Computed values

Q: What does DFT-r2SCAN give for amorphous W48Zr38Al14 (remark: a learned potential made the glass)?
A: The mass density is 11.2 g/cm³.

Q: What does r2SCAN+U give for Rb4Ni3F10 (space group I4/mmm)?
A: The ρ is 4.70 g/cm³ and the energy above the convex hull of competing phases is -1 meV per atom.

Q: What does DFT-r2SCAN give for VPd3 (space group Pm-3m)?
A: The ρ is 10.52 g/cm³, the energy above the convex hull of competing phases is 8 meV per atom and the cohesion energy is 4.51 eV atom⁻¹.

Q: What does DFT-r2SCAN give for Co4Hf glass (remark: a learned potential made the glass)?
A: The mass density is 10.741 g/cm³ and the formation energy per atom is -0.058 eV atom⁻¹.

Q: What does DFT-r2SCAN give for LiMnOs3 (space group C2/m)?
A: The ρ is 14.44 g/cm³, the energy above the convex hull of competing phases is 59 meV per atom, the cohesion energy is 5.82 eV atom⁻¹ and the total DOS at the Fermi energy is 0.50 per eV per atom.

Task: estimate the r2SCAN+rVV10 result for Bi4Te5Se (space group C2/m).
Answer: ρ 7.37 g/cm³, energy above the convex hull of competing phases 99 meV per atom and cohesion energy 2.75 eV atom⁻¹

Q: What does DFT-r2SCAN give for BaCoN (space group P63/mmc)?
A: The ρ is 5.46 g/cm³, the cohesion energy is 4.23 eV atom⁻¹ and the total DOS at the Fermi energy is 0.13 per eV per atom.

Q: What does DFT-r2SCAN give for Mn3B glass (remark: a learned potential made the glass)?
A: The mass density is 6.17 g/cm³.

Task: estimate the DFT-r2SCAN result for AgGaSe2 (silver gallium selenide) (space group Pmn21).
Answer: ρ 5.522 g/cm³, nearest-neighbor distance averaged over all atoms 2.421 Å, a-axis length 4.092 Å, unit cell dimension b 8.386 Å, lattice parameter c 5.881 Å and shortest Ag nearest-neighbor distance 2.604 Å
As measured, AgGaSe2 (I-42d) has a density of 5.71 g/cm³ (single crystal).

Q: What does r2SCAN+rVV10 give for amorphous GeSbTe (atomic ratio Ge:Sb:Te = 22:29:49) (remark: a learned potential made the glass)?
A: The mass density is 5.775 g/cm³, the E is 26.606 GPa, the average CN is 2.867, the average distance between bonded atoms is 2.805 Å and the formation energy per atom is 0.042 eV atom⁻¹.

Task: estimate the DFT-r2SCAN result for Pb3SeSI2 (space group Cm) (1/1 superlattice).
Answer: ρ 6.401 g/cm³, nearest-neighbor distance averaged over all atoms 2.965 Å, a-axis length 14.28 Å, unit cell dimension b 4.351 Å, lattice parameter c 8.346 Å and β angle of the conventional unit cell 99.15 degrees

Q: What does DFT-r2SCAN give for Ruddlesden-Popper Sr2TiO4 (space group I4/mmm)?
A: The ρ is 5.01 g/cm³, the energy above the convex hull of competing phases is -11 meV per atom and the cohesion energy is 6.15 eV atom⁻¹.
When it is measured, the density is 4.7 g/cm³.

Q: What does DFT-r2SCAN give for Ca4LaBiTa2O12 (space group P1)?
A: The ρ is 6.48 g/cm³, the energy above the convex hull of competing phases is 17 meV per atom and the cohesion energy is 6.36 eV atom⁻¹.

Q: What does DFT-r2SCAN give for Mg2CoH6 (space group P63mc)?
A: The ρ is 2.86 g/cm³, the energy above the convex hull of competing phases is 69 meV per atom, the cohesion energy is 2.66 eV atom⁻¹ and the total DOS at the Fermi energy is 0.17 per eV per atom.

Task: estimate the DFT-r2SCAN result for NbAgIrCu (space group Pmmm).
Answer: ρ 12.32 g/cm³, nearest-neighbor distance averaged over all atoms 2.616 Å, a-axis length 3.513 Å, unit cell dimension b 3.877 Å, lattice parameter c 4.517 Å and mean separation ⟨d⟩ between silver and its 12 closest neighbors 2.818 Å

Task: estimate the r2SCAN+rVV10 result for amorphous Hf–Al–O–N (21.9 at.% Hf, 16.5 at.% Al, 47.4 at.% O and 14.2 at.% N) (remark: a learned potential made the glass).
Answer: mass density 7.313 g/cm³, E 157.078 GPa, average coordination number of the cations 5.342, average distance between bonded atoms 2.016 Å and formation energy per atom -3.010 eV atom⁻¹

Q: What does DFT-r2SCAN give for amorphous Ni78B22 (remark: a learned potential made the glass)?
A: The mass density is 8.39 g/cm³.

Task: estimate the DFT-r2SCAN result for Ti3Mn3C (space group Fd-3m).
Answer: ρ 5.62 g/cm³, cohesion energy 4.84 eV atom⁻¹ and total DOS at the Fermi energy 0.62 per eV per atom

Q: What does r2SCAN+D4 give for Bi3O2Se3 (space group I4/mmm)?
A: The ρ is 8.21 g/cm³ and the energy above the convex hull of competing phases is 36 meV per atom.

Task: estimate the DFT-r2SCAN result for ScCu2Ag2Sn (space group P-4m2) (2/2 superlattice).
Answer: ρ 8.112 g/cm³, nearest-neighbor distance averaged over all atoms 2.678 Å, a-axis length 5.125 Å, lattice parameter c 7.895 Å, mean separation ⟨d⟩ between copper and its 6 closest neighbors 2.588 Å and mean separation ⟨d⟩ between silver and its 6 closest neighbors 2.696 Å

Q: What does DFT-r2SCAN give for cotunnite HfO2 (space group Pnma)?
A: The ρ is 11.76 g/cm³, the energy above the convex hull of competing phases is 116 meV per atom and the cohesion energy is 7.70 eV atom⁻¹.
In experiments on HfO2 (monoclinic, P21/c), the cohesive energy is 7.81 eV per atom (atomization enthalpy at 298 K, thermochemical cycle). In experiments on HfO2 (phase not stated), the density is 10.108 g/cm³ (X-ray diffraction).

Task: estimate the DFT-r2SCAN result for Ni2Pd5Sn (space group P4/mmm).
Answer: ρ 11.00 g/cm³ and cohesion energy 4.34 eV atom⁻¹

Q: What does DFT-r2SCAN give for TbRu3B2 (space group P6/mmm)?
A: The ρ is 10.24 g/cm³, the energy above the convex hull of competing phases is 3 meV per atom and the total DOS at the Fermi energy is 0.59 per eV per atom.

Task: estimate the r2SCAN+rVV10 result for alpha-zirconium molybdate.
Answer: ρ 4.05 g/cm³, energy above the convex hull of competing phases 29 meV per atom and cohesion energy 6.24 eV atom⁻¹
When ZrMo2O8 (phase not stated) is measured, the density is 3.9 g/cm³.

Q: What does DFT-r2SCAN give for LiNiAl2 (space group P63/mmc)?
A: The ρ is 3.61 g/cm³, the energy above the convex hull of competing phases is 128 meV per atom, the cohesion energy is 3.71 eV atom⁻¹ and the total DOS at the Fermi energy is 0.26 per eV per atom.

Q: What does r2SCAN+rVV10 give for NaCdPO4 (sodium cadmium phosphate) (space group Pnma)?
A: The ρ is 4.35 g/cm³, the energy above the convex hull of competing phases is -30 meV per atom and the cohesion energy is 4.73 eV atom⁻¹.

Task: estimate the r2SCAN+rVV10 result for amorphous Si–Al–B–O (21.7 at.% Si, 9.6 at.% Al, 4.3 at.% B and 64.3 at.% O) (remark: a learned potential made the glass).
Answer: mass density 2.29 g/cm³

Task: estimate the DFT-r2SCAN result for Li3NbO3 (space group Pmn21) (ISPIN = 1).
Answer: ρ 4.14 g/cm³ and cohesion energy 5.09 eV atom⁻¹

Q: What does DFT-r2SCAN give for normal spinel Mg2SnO4 (space group Fd-3m)?
A: The ρ is 4.90 g/cm³, the energy above the convex hull of competing phases is 35 meV per atom and the cohesion energy is 5.04 eV atom⁻¹.
Experimentally, it has a density of 4.74 g/cm³.

Task: estimate the DFT-r2SCAN result for Sc5MgSi (space group C2/m).
Answer: ρ 2.91 g/cm³, energy above the convex hull of competing phases 53 meV per atom, cohesion energy 4.06 eV atom⁻¹ and total DOS at the Fermi energy 0.69 per eV per atom

Q: What does DFT-r2SCAN give for Hf2GeN4 (space group Pnma)?
A: The ρ is 10.52 g/cm³, the energy above the convex hull of competing phases is 228 meV per atom and the cohesion energy is 6.18 eV atom⁻¹.

Q: What does DFT-r2SCAN give for LaTeO (space group I4/mmm)?
A: The ρ is 6.121 g/cm³, the nearest-neighbor distance averaged over all atoms is 2.526 Å, the a-axis length is 4.235 Å, the lattice parameter c is 17.09 Å and the average first-shell bond length around the Te site is 2.730 Å.